Simulation summary

the (103) ThCr2Si2-type HoIr2Si2 surface (top layer Ir, then Si) was studied in r2SCAN, where its vacuum work function equals 4.4 eV. Within r2SCAN+rVV10, the (0001) CsLa2Y2Te5 surface [R-3m] is found to have a vacuum work function of 1.8 eV. Within r2SCAN, the (001) SrCu2Sb2 surface [P4/nmm] (top layer Cu, then 2 Sb) is found to have a vacuum work function of 3.9 eV. the (010) NiIrSb2 surface [Pnnm] (NM calculation) was studied in r2SCAN+rVV10, where its vacuum work function equals 4.9 eV. the (011) BiHgN surface [P-1] (top layer BiHg0.5 (out of BiHg), then Hg) was studied in r2SCAN+rVV10, where its vacuum work function equals 4.1 eV. the (001) SrCa19 surface [P4/mmm] (top layer 2 Ca, then 2 Ca, 2 Ca, 2 Ca, 2 Ca, 2 Ca, 2 Ca, 2 Ca and SrCa) was studied in r2SCAN, where its vacuum work function equals 2.8 eV. Within r2SCAN, the (001) Y2RhGa3 surface [Cm] (top layer YGa, then Ga) is found to have a vacuum work function of 3.0 eV. Within LDA, the (101) surface of Fe2Ir3Zn [P4/mmm] (10.4 Å film) is found to have a vacuum work function of 4.5 eV. Within rev-vdW-DF2, the (010) surface of Sc5As4Se [Immm] (8.1 Å film) is found to have a vacuum work function of 4.0 eV. A film, in (001) orientation, of PtCu2 (≈11-Å-thick layer) was studied in MS1, where its vacuum work function equals 5.3 eV. the (010) YCo3P2 surface [Pmmn] (top layer half a plane of Co, then YCo3P2) was studied in r2SCAN, where its vacuum work function equals 4.0 eV. Within r2SCAN, the (101) surface of MgIr4ZnGa2 [P4/mmm] (ending in 2 Ir over 2 Ga) is found to have a vacuum work function of 5.1 eV. The (10-10) surface of Ta2Ni3Zn [P63/mmc] (4.2 Å film) was studied in r2SCAN, where its vacuum work function equals 4.1 eV. Within r2SCAN+rVV10, the (001) surface of Sb3Se4 [C2/m] is found to have a vacuum work function of 4.7 eV. Within HSE06, the (11-20) Rh2CoAl surface [P3m1] (6.7 Å thick layer) is found to have a vacuum work function of 4.4 eV. The (001) surface of BaCu6Si2 [Cmcm] was studied in r2SCAN, where its vacuum work function equals 2.3 eV. the (001) MgZrRh surface [Pnma] (12.2 Å thick layer) was studied in LDA, where its vacuum work function equals 3.8 eV. Within r2SCAN, the (001) ScGeO surface [P4/nmm] (top layer 2 Ge, then Sc) is found to have a vacuum work function of 5.0 eV. In the lab, Sb (R-3m) shows a work function of 4.56 eV (approximate, photoelectric threshold). The (031) surface of Sb [Imma] was studied in r2SCAN+D4, where its vacuum work function equals 4.5 eV. The (211) surface of V3Si2 [P4/mbm] was studied in PBEsol, where its vacuum work function equals 4.5 eV. the (101) TbCo2In surface [Pmma] (top layer Tb, then Co) was studied in r2SCAN, where its vacuum work function equals 3.1 eV. Within r2SCAN, the (110) surface of Ta2FeB2 [P4/mbm] (ending in half a plane of B over Ta2B2) is found to have a vacuum work function of 4.8 eV. Within r2SCAN+rVV10, the (111) In4Sb3As surface [P-43m] (top layer In, then Sb3As) is found to have a vacuum work function of 4.7 eV. the (112) PrAuSb2 surface [P4/nmm] was studied in r2SCAN+rVV10, where its vacuum work function equals 4.3 eV.